PET-OMat-S (machine-learned potential) predicts that In4P2AsSb [P3m1] has a lowest optical phonon at the zone centre (negative if imaginary) of 30.74 cm⁻¹. r2SCAN with spin–orbit coupling gives conduction electrons in HgCu2GeTeS3 [Cm] (remark: The undoped crystal's own electrons and holes change the coefficient by 10 μV/K or more up to 10¹⁹ per cm³ at 600 K and up to 10¹⁹ at 900 K, and the second set's often at heavier doping and lower temperature too. Those values hang on the gap, and on giving electrons and holes the same relaxation time. r2SCAN usually makes a gap too narrow. HSE06 gives these bands a gap of 0.80 eV) a Seebeck coefficient at 600 K (doping 1e+18 per cm³) of -151 μV/K, a Seebeck coefficient at 600 K (doping 1e+19 per cm³) of -175 μV/K and a Seebeck coefficient at 600 K (doping 1e+20 per cm³) of -90 μV/K. Meep, on r2SCAN gives Sr4Tl2N [I41/amd] a wire-grid extinction ratio at 193 nm of 2.8 dB and a wire-grid transmittance at 193 nm of 16 %. r2SCAN+U gives Rb2ZnPu3O12 (rubidium zinc plutonium oxide) [P-1] a magnetisation of 0.076 T.